Calculated properties

[PBEsol] Zn2Ta3O8 in C2/m, #12: calculated E_gap = 0.00 eV
[r2SCAN+U] Ba2Ag2CuZnF14 in C2/c, #15: 4d orbital population per Ag atom (occupied states) = 8.9, DOS-weighted average of E − E_VBM over occupied Ag 4d states = -3.60 eV, 5p orbital population per Ba atom (occupied states) = 6.0, DOS-weighted average of E − E_VBM over occupied Ba 5p states = -9.33 eV, 3d orbital population per Cu atom (occupied states) = 9.1, DOS-weighted average of E − E_VBM over occupied Cu 3d states = -2.53 eV
[r2SCAN+rVV10 shifted to the HSE06 gap] SrLaAgSe3 in Cmcm, #63: RI at 589 nm (along a) = 2.79, nb(589 nm) = 2.76, refractive index at 589 nm for light polarized along c = 2.75
[r2SCAN + spin-orbit coupling] Ba2P7Cl in P21/m: undoped electrical conductivity over relaxation time along the best-conducting direction at 900 K = 0.0010 ×10¹⁸ per Ω m s, second-largest principal value of intrinsic σ/τ at 900 K = 0.00020 ×10¹⁸ per Ω m s, smallest eigenvalue of the σ/τ tensor at zero doping and 900 K = 0.00015 ×10¹⁸ per Ω m s
[r2SCAN] ScMgPt6 in P4/mmm, #123: absorptive part ε2 of the interband dielectric function averaged from 800 to 2500 nm = 32
[HSE06 + spin-orbit coupling] Ag3CrO4Cl in P4/nmm, electrons: peak τ-scaled power factor σS²/τ at room temperature = 9.8 ×10¹⁰ W/(m K² s), peak τ-scaled power factor σS²/τ at 600 K = 21 ×10¹⁰ W/(m K² s), peak τ-scaled power factor σS²/τ at 900 K = 29 ×10¹⁰ W/(m K² s)
[r2SCAN+U] Li2CoP4O12 in C2/c, #15: cobalt site moment = 2.64 Bohr magnetons
[HSE06] LiFeZr2O6 in R3, #146: wavenumber of the lowest-lying optical phonon at the Brillouin zone centre (negative if imaginary) = 160.2 1/cm
[HSE06] ErAgW2O8 in C2/m (remark: 4f moments left out): net magnetization = 0.00 Bohr magnetons per atom
[r2SCAN] La3MnGaS7 in P6_3, #173, temperature: 300 K: median heat-carrier MFP = 58 nm, κ-weighted median phonon speed = 2.4 km/s, median phonon lifetime (heat-carrying modes) = 17 ps
[LDA] BaYF5 in C2/c: calculated largest gap near EF = 7.208 eV, calculated electronic gap between occupied and empty levels = 7.208 eV
[r2SCAN] a-Zr54Cu28Al18 (remark: a learned potential made the glass): cv (harmonic, 500 K) = 0.339 J g⁻¹ K⁻¹, cv (harmonic, 600 K) = 0.342 J g⁻¹ K⁻¹
[r2SCAN with HSE06 band edges] ZnSb2O6 in P4_2/mnm, #136, Cl_O, Wyck. 4f, x/a = 0.31, y/b = 0.31, z/c = 0: E(0/+) - E_VBM = 2.74 eV, E_CBM - E(0/+) = 0.02 eV
[r2SCAN+rVV10] TaCr2Mo8 in C2/m, #12, in the TaW2Mo8 lattice: electronic density of states near the Fermi level (within about 0.4 eV) = 0.609 states/eV per atom
[PET-MAD-S 1.6 (machine-learned potential)] CsInS2 in R-3m, #166: incompressibility = 47 GPa
[r2SCAN] FeTh2Se5 in C2/c, #15: hull distance = 28 meV per atom, cohesive energy (E_coh) = 5.25 eV/atom, density ρ = 7.70 g cm⁻³, SOC-corrected formation energy = -1.600 eV/atom
[PBEsol] ordered LiSn0.5Ge0.5Se1.5S0.5 in Cm, #8, biaxially strained by -1.6% in the (100) plane (remark: without LO-TO splitting): highest-frequency Γ mode without LO–TO splitting = 395 1/cm
[r2SCAN with HSE06 band edges] Ga2GeSe in I-42d, #122, Se_i: zero-phonon line for electron capture in charge state +2 = 0.74 eV, structural relaxation energy after a defect of charge +2 captures an electron = 0.70 eV
[r2SCAN+rVV10] Y6NiTe5 in C2/m, #12: principal EFG component Vzz at the Ni site = -1.55 ×10²¹ V/m², EFG asymmetry parameter η at the Ni site = 0.18, Ni NQCC (absolute value) = 6.09 MHz, Ni NQR frequency ν_NQR (highest line) = 3.06 MHz
[r2SCAN + spin-orbit coupling] C7H11N3O2S in P-1, #2: hole-band spin splitting = 0.00 meV, valence-band spin-splitting coefficient α = 0.00 eV Å, spin splitting of the conduction band = 0.00 meV, conduction-band spin-splitting coefficient α = 0.00 eV Å
[SCAN+rVV10] ordered Sc0.25Ga0.25Al0.5N in P-42m, #111: orientationally averaged effective hole mass (harmonic average) = 2.265 m_e
[SevenNet-0 (machine-learned potential)] ZrFe5Ga7 in C2, #5, v_Ga^× (next to 6 Fe, 7 Ga and 1 Zr), 26 atoms per supercell, pure elements as reference: E_form = 1.66 eV
[r2SCAN] cristobalite-He II (HeSiO2): electron density-of-states effective mass = 0.82 m_e, Nc at room temperature = 1.9e+19 cm^-3, energy separation to the next conduction band = 0.53 eV, effective hole mass = 1.9 m_e, hole density-of-states effective mass = 7.7 m_e, effective density of states in the valence band at room temperature = 5.4e+20 cm^-3
[r2SCAN] Y(SH)S in P2_1/m, #11: principal EFG component Vzz at the Y site = -1.37 ×10²¹ V/m², EFG asymmetry parameter η at the Y site = 0.04, principal EFG component Vzz at the H site = 2.20 ×10²¹ V/m², EFG asymmetry parameter η at the H site = 0.02, H NQCC (absolute value) = 0.152 MHz, H NQR frequency ν_NQR (highest line) = 0.114 MHz